First-principles data

SnGeTe₂ (space group R3̄m, no. 166) was studied in r2SCAN+rVV10, where its electron mass (in the ab plane) equals 0.18 m_e and its electron mass (along c) equals 0.080 m_e.